Computed values

With r2SCAN + SOC, we obtain for electrons in TiAsTe (Immm) (remark: The undoped crystal's own electrons and holes change the coefficient by 10 μV/K or more up to 10²⁰ per cm³ at 300 K, up to 10²¹ at 600 K and up to 10²¹ at 900 K, and the second set's often at heavier doping and lower temperature too. Those values, of which some even have their sign reversed, hang on the overlap, and on giving electrons and holes the same relaxation time. r2SCAN can close a real gap. HSE06 gives these bands no gap) a Seebeck coefficient at 900 K and a carrier concentration of 1e+18 cm⁻³ of -22 uV/K, a Seebeck coefficient at 900 K and a carrier concentration of 1e+19 cm⁻³ of -23 uV/K, a Seebeck coefficient at 900 K and a carrier concentration of 1e+20 cm⁻³ of -30 uV/K and a Seebeck coefficient at 900 K and a carrier concentration of 1e+21 cm⁻³ of -71 uV/K.
Calculations on mobile holes (h⁺) in ordered W0.5Mo0.5Se2 (Cmm2) with r2SCAN + SOC (remark: The undoped crystal's own electrons and holes change the coefficient by 10 μV/K or more up to 10¹⁸ per cm³ at 900 K, and the second set's often at heavier doping and lower temperature too. Those values hang on the gap, and on giving electrons and holes the same relaxation time. r2SCAN usually makes a gap too narrow. HSE06 gives these bands a gap of 1.43 eV) yield a Seebeck coefficient at 900 K and a carrier concentration of 1e+18 cm⁻³ of 577 uV/K, a Seebeck coefficient at 900 K and a carrier concentration of 1e+19 cm⁻³ of 472 uV/K, a Seebeck coefficient at 900 K and a carrier concentration of 1e+20 cm⁻³ of 282 uV/K and a Seebeck coefficient at 900 K and a carrier concentration of 1e+21 cm⁻³ of 120 uV/K.
With HSE06 + SOC, we obtain for CB electrons in Zn2NF (zinc nitride fluoride) (Pna2_1) a Seebeck coefficient at 900 K and a carrier concentration of 1e+18 cm⁻³ of -516 uV/K, a Seebeck coefficient at 900 K and a carrier concentration of 1e+19 cm⁻³ of -320 uV/K and a Seebeck coefficient at 900 K and a carrier concentration of 1e+20 cm⁻³ of -142 uV/K.
Calculations on CB electrons in In2 S5 (Cc) with HSE06 + SOC yield a Seebeck coefficient at 900 K and a carrier concentration of 1e+18 cm⁻³ of -502 uV/K, a Seebeck coefficient at 900 K and a carrier concentration of 1e+19 cm⁻³ of -306 uV/K and a Seebeck coefficient at 900 K and a carrier concentration of 1e+20 cm⁻³ of -135 uV/K.